ScCu4Al (#216)
functional: SevenNet-0 (machine-learned potential)
unit cell volume: 333.2 Å³
number of formula units Z: 4

BaCa3Te4 (P4/mmm)
functional: MACE-MPA-0 (machine-learned potential)
unit cell volume: 289.8 Å³
number of formula units Z: 1

LiSrCaMg2AlN4 (P2/m)
functional: r2SCAN
unit cell volume: 514.8 Å³
number of formula units Z: 4
volume per atom: 12.87 Å³

Fe2Co3Pt (Cmmm)
functional: PET-OMat-S (machine-learned potential)
unit cell volume: 146.2 Å³
number of formula units Z: 2

Eu2Cu12P7 (#147)
functional: PBE+U
unit cell volume (Z = 1): 307.9 Å³

Zn4Sn2SiGeN8 (#1)
functional: PET-MAD-S 1.6 (machine-learned potential)
unit cell volume: 193.3 Å³
number of formula units Z: 1
volume per atom: 12.08 Å³

Fr2CaH4 (#139)
functional: PBEsol
unit cell volume: 321.8 Å³
number of atoms in the cell: 14
volume per atom: 22.99 Å³

V5Ge3 (#140)
functional: r2SCAN
unit cell volume (Z = 4): 443.5 Å³
volume per atom: 13.86 Å³

Na3LiCe3S8 (#166)
functional: r2SCAN
unit cell volume (hexagonal axes): 1095 Å³
number of formula units Z: 3

Ga2Ge2O7 (P-1)
functional: r2SCAN
unit cell volume: 210.8 Å³
number of formula units Z: 2
volume per atom: 9.580 Å³

In3AlO6 (#146)
functional: PBE
unit cell volume (hexagonal axes): 359.1 Å³
number of formula units Z: 3
volume per atom: 11.97 Å³

Na3BO3 (#167)
functional: r2SCAN
unit cell volume (hexagonal axes, 84 atoms): 1057 Å³
volume per atom: 12.58 Å³

InGaP2 (Pmc21)
functional: LDA
unit cell volume: 177.4 Å³
number of atoms in the cell: 8

HfSnO4 (#115)
functional: LDA
unit cell volume: 65.15 Å³
number of formula units Z: 1
volume per atom: 10.86 Å³

LaPt2Ga5 (#71)
functional: r2SCAN
unit cell volume: 298.1 Å³
number of formula units Z: 2
volume per atom: 18.63 Å³

Gd4Te7 (#111)
functional: r2SCAN
unit cell volume (11 atoms): 340.8 Å³

Rh2IrPt (P-3m1)
functional: r2SCAN
unit cell volume (Z = 1): 57.08 Å³
volume per atom: 14.27 Å³

Fe5O3Br9 (#8)
functional: r2SCAN+U+rVV10
unit cell volume (Z = 2): 961.5 Å³

Rb2CuMnCl6 (#12)
functional: r2SCAN+U+rVV10
unit cell volume (20 atoms): 507.8 Å³

Ti3PtGe4 (#6)
functional: PBE
unit cell volume (8 atoms): 133.7 Å³

HfV5 (Cmmm)
functional: PET-OMat-S (machine-learned potential)
unit cell volume: 179.2 Å³
number of atoms in the cell: 12
volume per atom: 14.93 Å³

ZnAlAsS (#160)
functional: r2SCAN+rVV10
unit cell volume (hexagonal axes): 252.5 Å³
number of formula units Z: 3

Ti3Ru (#71)
functional: PBEsol
unit cell volume (Z = 2): 121.8 Å³

Y2Cu2S (#187)
functional: PET-OMat-S (machine-learned potential)
unit cell volume (5 atoms): 103.3 Å³
volume per atom: 20.66 Å³

YAu5 (F-43m)
functional: AM05+U
unit cell volume: 451.9 Å³
number of atoms in the cell: 24
volume per atom: 18.83 Å³

Au8In2SnPbSb4 (#65)
functional: SevenNet-l3i5 (machine-learned potential)
unit cell volume (Z = 2): 782.0 Å³

CdNiO2 (#166)
functional: PBE
unit cell volume (hexagonal axes): 136.3 Å³
number of atoms in the cell: 12

Hg2BOF3 (#8)
functional: r2SCAN+rVV10
unit cell volume: 213.1 Å³
number of atoms in the cell: 14

Hf3SiO8 (#8)
functional: r2SCAN
unit cell volume (24 atoms): 253.7 Å³

C26H36N2O6P2 (#2)
functional: r2SCAN+rVV10
unit cell volume (Z = 1): 632.9 Å³

Nb3C2O2 (#166)
functional: r2SCAN
unit cell volume (hexagonal axes, 21 atoms): 246.1 Å³

TiVW6 (#123)
functional: r2SCAN
unit cell volume (Z = 1): 123.8 Å³